Simulation summary

Formula	Symmetry	Method	Splitting between the top valence band and the next same-spin band [eV]
MnCa2SrBr8	No. 10	r2SCAN+U+rVV10	0.05
SrPdIO6	C2	DFT (r2SCAN)	0.95